First-principles data

With r2SCAN with HSE06 band edges, we obtain for Li_Mg in magnesium cyanamide (MgCN₂) in P6₃/mmc (remark: further charges may be stable) a zero-phonon line for electron capture in charge state 0 of 3.96 eV, a Franck-Condon shift dFC for capture of an electron by a center of charge 0 of 0.72 eV, a mean phonon energy Eph for capture of an electron by the 0 charge state of 66 meV, a Huang–Rhys factor S (lower bound, electron capture, q = 0) of 10.9, a classical ΔEb for nonradiative electron capture at charge 0 of 3.65 eV and a luminescence peak if a centre of charge 0 captures an electron radiatively of 3.24 eV. With hybrid DFT (HSE06), we obtain for interstitial Li in Li3NbO4 in I-43m (remark: further charges may be stable) a 0–0 transition energy for hole capture starting from charge state 0 of 4.90 eV, an E_rel (h⁺ capture at q = 0) of 1.14 eV, a mean phonon energy of the q → q + 1 hole-capture transition with q = 0 of 75 meV, a lower-bound estimate of the Huang–Rhys parameter S for hole trapping in charge state 0 of 15.2, a classical NMP hole-capture barrier (initial charge state 0) of 3.09 eV and an Eem (radiative h⁺ capture, initial charge 0) of 3.76 eV.